When holes in orthorhombic ReP3 (Pnma, no. 62) is calculated with r2SCAN + spin-orbit coupling (remark: The undoped crystal's own electrons and holes change the coefficient by 10 μV/K or more up to 10¹⁸ per cm³ at 300 K, up to 10²⁰ at 600 K and up to 10²⁰ at 900 K, and the second set's often at heavier doping and lower temperature too. Those values, of which some even have their sign reversed, hang on the gap, and on giving electrons and holes the same relaxation time. r2SCAN usually makes a gap too narrow), the 300 K Seebeck coefficient when doped to 1e+18 carriers per cubic centimeter is 114 μV/K, the 300 K Seebeck coefficient when doped to 1e+19 carriers per cubic centimeter is 167 μV/K, the 300 K Seebeck coefficient when doped to 1e+20 carriers per cubic centimeter is 89 μV/K and the 300 K Seebeck coefficient when doped to 1e+21 carriers per cubic centimeter is 38 μV/K.
We ran MACE-MPA-0 (machine-learned potential) on tetragonal W2Pt4CuNi (P4/nmm, no. 129) and found that its E_form is -0.21 eV atom⁻¹.
When K3Ce3NpS8 (R-3m) is calculated with r2SCAN+rVV10, the electron DOS mass mde is 9.5 m0, the effective DOS Nc (T = 300 K) is 7.4e+20 cm^-3, the separation between the lowest conduction band and the next one of the same spin is 0.00 eV, the ΔE from CBM to opposite-spin CBM is 0.76 eV, the density-of-states mass md* for holes is 21 m0 and the hole effective density of states (Nv) at 300 K is 2.4e+21 cm^-3.
We ran HSE06 hybrid DFT on tetragonal TiNi2Al (P4/mmm, no. 123) and found that its V/N is 12.7 Å³/atom.
We ran r2SCAN meta-GGA on monoclinic La5Sn3N (C2/m, no. 12) and found that its orbital-resolved DOS at EF for La 5d (eV⁻¹ per La atom) is 0.28, its orbital-resolved DOS at EF for La 4f (eV⁻¹ per La atom) is 0.023, its orbital-resolved DOS at EF for Sn 5s (eV⁻¹ per Sn atom) is 0.005, its orbital-resolved DOS at EF for Sn 5p (eV⁻¹ per Sn atom) is 0.23 and its orbital-resolved DOS at EF for N 2p (eV⁻¹ per N atom) is 0.030.
When trigonal CaMg2P2 (P-3m1, no. 164) (absolute temperature 600 K) is calculated with r2SCAN meta-GGA, the phonon thermal conductivity in the a direction inside one 100 nm grain is 3.3 W m⁻¹ K⁻¹, the κL along b in a single 100 nm grain is 3.3 W m⁻¹ K⁻¹ and the c-axis lattice thermal conductivity of a single 100 nm grain is 2.8 W m⁻¹ K⁻¹.
We ran r2SCAN meta-GGA on orthorhombic Mo2CrIr5 (Amm2, no. 38) and found that its V/N is 14.2 Å³/atom.
We ran HSE06 hybrid DFT on O on Br's site in PbIBr (Pnma) and found that its transition level ε(+/−) measured from the VBM is 0.81 eV and its transition level ε(+/−) measured down from the CBM is 2.45 eV.